Calculations on ScInS3 (space group Cmc21, No. 36) with HSE06 hybrid DFT yield a unit cell volume of 504.2 Å³ and a number of atoms in the cell of 20.
With PET-OMat-S (machine-learned potential), we obtain for ScAgZn2 (space group Fm-3m) a unit cell volume (16 atoms) of 270.4 Å³.
Calculations on Y2ScInO6 (space group R-3, No. 148) with SevenNet-l3i5+D3(BJ) (machine-learned potential) yield a unit cell volume (hexagonal axes, Z = 3) of 408.9 Å³.
Calculations on Rh2O3(II)-type indium oxide with r2SCAN+rVV10 yield a unit cell volume of 244.8 Å³ and a number of atoms in the cell of 20.
With r2SCAN meta-GGA, we obtain for ThRh2Si2 (space group I4/mmm, No. 139) a unit cell volume of 170.5 Å³, a number of atoms in the cell of 10 and a volume per atom of 17.05 Å³.
With HSEsol, we obtain for TlInS2 (space group I4/mcm) a unit cell volume (16 atoms) of 398.7 Å³.
Calculations on Cu15Al16Si4O40 (space group Cm, No. 8) with r2SCAN+U+rVV10 yield a unit cell volume of 1600 Å³, a number of formula units Z of 2 and a volume per atom of 10.67 Å³.
Calculations on ZnCN2 (space group P63/mmc) with r2SCAN+D4 yield a unit cell volume (Z = 2) of 83.92 Å³ and a volume per atom of 10.49 Å³.
With r2SCAN meta-GGA, we obtain for Sc2Cu5Zn12 (space group R-3m, No. 166) a unit cell volume (hexagonal axes, Z = 3) of 810.0 Å³.
Calculations on Sm2Ti2O5S2 (space group I4/mmm) with revTPSS yield a unit cell volume of 337.7 Å³, a number of atoms in the cell of 22 and a volume per atom of 15.35 Å³.
With DFT-LDA, we obtain for Pd2AgZn (space group P4/mmm) a unit cell volume of 56.86 Å³ and a number of formula units Z of 1.
With r2SCAN+rVV10, we obtain for LiBa2ScSi2 (space group Ibam) a unit cell volume (24 atoms) of 681.8 Å³ and a volume per atom of 28.41 Å³.
With r2SCAN meta-GGA, we obtain for Li3LaP2 (space group P-3m1, No. 164) a unit cell volume (Z = 1) of 107.3 Å³.
With DFT (PBE), we obtain for TiGeO3 (space group C2/m) a unit cell volume (Z = 4) of 336.8 Å³.
Calculations on LiNO2 (space group Imm2, No. 44) with DFT (PBEsol) yield a unit cell volume of 80.55 Å³, a number of atoms in the cell of 8 and a volume per atom of 10.07 Å³.
Calculations on B1 beryllium oxide with MACE-MPA-0 (machine-learned potential) yield a unit cell volume of 48.80 Å³ and a number of atoms in the cell of 8.
Calculations on Ba3WInP4 (space group P-1, No. 2) with r2SCAN meta-GGA yield a unit cell volume of 522.2 Å³ and a number of atoms in the cell of 18.
With r2SCAN+D4, we obtain for monoclinic barium bismuthate (space group C2/m, No. 12) a unit cell volume (20 atoms) of 330.6 Å³.
With r2SCAN meta-GGA, we obtain for sodium hexafluorohafnate (space group P-1, No. 2) a unit cell volume (18 atoms) of 230.0 Å³.
With DFT (PBEsol), we obtain for Y5O7 (space group C2/m) a unit cell volume (24 atoms) of 321.0 Å³.
Calculations on Sb6O8S (space group R-3, No. 148) with DFT (PBEsol) yield a unit cell volume (hexagonal axes, Z = 3) of 762.3 Å³ and a volume per atom of 16.94 Å³.
With DFT (PBEsol), we obtain for Mg2CdO3 (space group Immm) a unit cell volume (12 atoms) of 128.3 Å³ and a volume per atom of 10.69 Å³.
With GFN1-xTB (tight binding), we obtain for TaW7 (space group P2/m, No. 10) a unit cell volume of 133.9 Å³ and a number of formula units Z of 1.
Calculations on ZrNi2Ag3 (space group P6/mmm) with PET-OMat-S (machine-learned potential) yield a unit cell volume (6 atoms) of 101.4 Å³ and a volume per atom of 16.90 Å³.